Computed values

At the r2SCAN+rVV10 level, Hg3Te2Br2 (I213, #199) shows a slope of Eg versus pressure of -168 meV/GPa, a calculated band gap volume deformation potential of 3.81 eV, a calculated derivative of the smallest direct gap with respect to ln V of 3.14 eV and a bulk modulus (K) of 22.7 GPa. At the r2SCAN+rVV10 level, C12H8Cu2N4S3 (P2/c, #13) shows a slope of Eg versus pressure of 23.2 meV/GPa, a calculated band gap volume deformation potential of -0.35 eV, a calculated derivative of the smallest direct gap with respect to ln V of -0.35 eV and a bulk modulus (K) of 15.0 GPa.